| Compound | Symmetry | Theory | Remark | Result |
|---|---|---|---|---|
| Y4CoAu3 | P4/mmm | DFT (r2SCAN) | - | unit cell volume 178.0 Å³; number of formula units Z 1; volume per atom 22.25 Å³ |
| stannite-type copper cobalt germanium sulfide | - | DFT (r2SCAN) | - | unit cell volume (Z = 2) 290.4 Å³; volume per atom 18.15 Å³ |
| CdSbO2Cl | C2/m | MACE-MPA-0 (machine-learned potential) | - | unit cell volume 365.6 Å³; number of atoms in the cell 20 |
| Cs2ZnCl3F2 | Amm2 | DFT-LDA | doubtful: it relaxed to a cell whose proportions differ from the given one's by over 8% | unit cell volume (Z = 2) 369.4 Å³; volume per atom 23.09 Å³ |